First-principles data

crystal  symmetry  case  method  result
MgNb4O10  P1  at 300 kelvin  r2SCAN meta-GGA  cubic anharmonic force as a percentage of the harmonic force at classical thermal displacements 15; percent 4-phonon contribution to τ⁻¹ of heat-carrying phonons 4; tunnelling contribution as a percentage of thermal conductivity 7
H3ISr2  P-3m1  at 300 kelvin  r2SCAN meta-GGA  cubic anharmonic force as a percentage of the harmonic force at classical thermal displacements 19; percent 4-phonon contribution to τ⁻¹ of heat-carrying phonons 18; tunnelling contribution as a percentage of thermal conductivity 10
BaCoO6Te  C2  at 600 kelvin  r2SCAN+U  cubic anharmonic force as a percentage of the harmonic force at classical thermal displacements 21; percent 4-phonon contribution to τ⁻¹ of heat-carrying phonons 10; tunnelling contribution as a percentage of thermal conductivity 11
LaO3Pt  Pbcm  at 300 kelvin  r2SCAN meta-GGA  cubic anharmonic force as a percentage of the harmonic force at classical thermal displacements 17; percent 4-phonon contribution to τ⁻¹ of heat-carrying phonons 3; tunnelling contribution as a percentage of thermal conductivity 6
tin selenide (SnSe)  I4/m  at 300 kelvin  r2SCAN+rVV10  cubic anharmonic force as a percentage of the harmonic force at classical thermal displacements 22; percent 4-phonon contribution to τ⁻¹ of heat-carrying phonons 26; tunnelling contribution as a percentage of thermal conductivity 6
BaMo2O14P4  C2/c  at 600 kelvin  r2SCAN+U  cubic anharmonic force as a percentage of the harmonic force at classical thermal displacements 18; percent 4-phonon contribution to τ⁻¹ of heat-carrying phonons 22; tunnelling contribution as a percentage of thermal conductivity 56
nickel metaphosphate (NiP2O6)  C2/c  at 600 kelvin  r2SCAN+U  cubic anharmonic force as a percentage of the harmonic force at classical thermal displacements 17; percent 4-phonon contribution to τ⁻¹ of heat-carrying phonons 22; tunnelling contribution as a percentage of thermal conductivity 14
K2Ni(CO3)2·4H2O  P21/c  at 300 K  r2SCAN+U+rVV10  cubic anharmonic force as a percentage of the harmonic force at classical thermal displacements 17